{"formula": "cubic UFe₂Zn₂₀", "sg": "Fd3̄m", "xc": "DFT-r2SCAN", "states at Fermi level with spin-orbit coupling [per eV per atom]": 0.32}
{"formula": "SnAsN", "sg": "P21/c", "xc": "r2SCAN+rVV10", "states at Fermi level with spin-orbit coupling [per eV per atom]": 0.17}
{"formula": "tetragonal La₂Ni₄BiSb₃", "sg": "P4̄m2", "xc": "DFT-r2SCAN", "states at Fermi level with spin-orbit coupling [per eV per atom]": 0.46}
{"formula": "monoclinic La₃Pt₄Al₂", "sg": "C2/m", "xc": "DFT-r2SCAN", "states at Fermi level with spin-orbit coupling [per eV per atom]": 0.59, "cohesive energy with spin-orbit coupling [eV/atom]": 5.52}
{"formula": "orthorhombic TaPtCu", "sg": "Imm2", "xc": "DFT-r2SCAN", "states at Fermi level with spin-orbit coupling [per eV per atom]": 0.41, "cohesive energy with spin-orbit coupling [eV/atom]": 5.95}
{"formula": "hexagonal Sc₃Mg₃PtAu₂", "sg": "P6̄2m", "xc": "DFT-r2SCAN", "states at Fermi level with spin-orbit coupling [per eV per atom]": 0.78}
{"formula": "hexagonal SrPtZn", "sg": "P6̄m2", "xc": "DFT-r2SCAN", "states at Fermi level with spin-orbit coupling [per eV per atom]": 0.38}
{"formula": "monoclinic La₂PtSn₂", "sg": "C2/m", "xc": "DFT-r2SCAN", "states at Fermi level with spin-orbit coupling [per eV per atom]": 0.61}
{"formula": "monoclinic PdPtIn", "sg": "P2₁/m", "xc": "DFT-r2SCAN", "states at Fermi level with spin-orbit coupling [per eV per atom]": 0.41}
{"formula": "rhombohedral K₃CePa₃Se₈", "sg": "R3̄m", "xc": "r2SCAN+rVV10", "states at Fermi level with spin-orbit coupling [per eV per atom]": 0.61}
{"formula": "tetragonal LaHfIr₂Al", "sg": "I4̄m2", "xc": "DFT-r2SCAN", "states at Fermi level with spin-orbit coupling [per eV per atom]": 0.64, "cohesive energy with spin-orbit coupling [eV/atom]": 6.19}
{"formula": "monoclinic Hg₂MoF₅", "sg": "C2/m", "xc": "r2SCAN+U", "states at Fermi level with spin-orbit coupling [per eV per atom]": 0.18}